Calculated properties

## SnO/WSe2 heterobilayer
r2SCAN+rVV10 with HSE06 band edges results
conduction band offset of SnO with respect to WSe2: 1.32 eV

## NiPd3Fe3Mn (space group Pmm2, orthorhombic)
vdW-DF-cx results
magnetic moment: 1.76 Bohr magnetons per atom

## AgAlSe2(101) with a monoclinic Ga2O3(100) overlayer
r2SCAN+rVV10 results
work of separation W_sep: 0.80 J/m2
minimum atom–atom distance between film and substrate: 1.80 Å
potential step due to the interface dipole: -1.02 eV

## Al3PdNi2Zr3 (space group P-62m, hexagonal)
DFT (r2SCAN) results
electric field gradient V_zz at Zr: 3.73 ×10²¹ V/m²
electric field gradient asymmetry η at the zirconium nucleus: 0.45
Zr quadrupolar coupling magnitude: 15.9 MHz
highest pure quadrupole resonance frequency of zirconium: 4.59 MHz
electric field gradient V_zz at Ni: 5.27 ×10²¹ V/m²
electric field gradient asymmetry η at the nickel nucleus: 0.00

## Al3InSc4N8 (space group R3m, rhombohedral)
DFT-PBEsol results
stiffness matrix element C13: 94.18 GPa
stiffness matrix element C33: 488.9 GPa
stiffness matrix element C44: 146.4 GPa
isotropic Poisson ratio (VRH): 0.217
longitudinal wave velocity of the polycrystalline aggregate: 9.313 km s⁻¹
polycrystalline transverse sound velocity: 5.598 km s⁻¹

## FrBrCl3 (space group P1, triclinic)
r2SCAN+rVV10 results
density of states effective mass for electrons: 6.1 m0
N_c at 300 K: 3.8e+20 cm⁻³
gap to the next-higher conduction band: 0.03 eV
hole effective mass m_h*: 4.2 m0
m*_DOS,h: 6.3 m0
N_V (300 K): 4e+20 cm⁻³

## wurtzite zinc monoxide
py-sc-fermi, on r2SCAN's energies with HSE06's band edges results
electron chemical potential at 300 K measured from the top of the valence band: 0.61 eV
log10 valence-band hole density (cm⁻³, T = 300 K): 9.8
log₁₀(incorporated acceptor concentration/cm⁻³): 19.0

## SrZnIn (space group P-6m2)
DFT (r2SCAN) results
closest Zn–In contact distance: 2.78 Å
closest Sr–Zn contact distance: 3.45 Å